Calculated properties

Formula & Space group & System & Theory & Remark & Result \\
\hline
Ni3RhPt2 & P4/mmm & - & r2SCAN & - & reflectance (450 nm) 67 %; reflectance (550 nm) 70 %; reflectance (633 nm) 72 %; reflectance (650 nm) 73 % \\
NiIn2 & Fm-3m & - & HSE06 & - & volume 20 Å³/atom \\
MnFe2Ni & I4/mmm & -1% biaxial strain in the (001) plane & MEAM (force field) & - & volume 12 Å³/atom \\
Li7MgCu4Ge3Si & P-43m & - & r²SCAN+rVV10 & - & width of the clear window above the lowest plasmon 0.54 eV; width of the hyperbolic range of photon energy 0.00 eV; chroma C* 57; lightness L* 47; redness a* 51; yellowness b* -25 \\
NiSbTe$_{3}$ & C2/m & - & r²SCAN+rVV10 & - & states at Fermi level with spin-orbit coupling 0.54 per eV per atom \\
B1 lanthanum monoselenide & - & - & r²SCAN+rVV10 & - & interband ε2 (3 eV) 1.5; interband ε2 (5 eV) 7.4 \\
Ga$_{2}$Mg$_{2}$Se$_{3}$S$_{2}$ & P$\bar{3}$m1 & - & r²SCAN+rVV10 & without LO-TO splitting & highest zone-center phonon 454 cm-1 \\
WMnF$_{6}$ & R$\bar{3}$ & - & r²SCAN+U & - & Curie temperature 50 K; mean field temperature 69 K; Curie Weiss temperature -49 K; magnon bandwidth 18 meV; spin wave stiffness 58 meV Å²; exchange stiffness 0.61 pJ/m \\
P-3m1 HfS2(0001) on C2/m Sc2Si2O7(010) & - & - & r²SCAN+rVV10 with HSE06 band edges & - & valence offset (film less substrate) 0.39 eV; conduction offset (film less substrate) -4.15 eV \\
Nb$_{8}$Li$_{7}$O$_{24}$ & P1 & - & r2SCAN & - & magnetic moment 0.0 μB/atom \\
SnSiF$_{6}$ & Fm$\bar{3}$m & - & r2SCAN & - & energy above hull 58 meV/atom; cohesive energy 4.64 eV/atom; density 3.16 g/cm³; formation energy with spin-orbit coupling -2.980 eV/atom \\
Bi$_{4}$Au$_{3}$Y$_{3}$ & I$\bar{4}$3d & $\mathrm{C_{Bi}}$, in the growth that favours it most & r²SCAN+rVV10 with HSE06 band edges & - & formation energy with Fermi level in mid gap 4.34 eV \\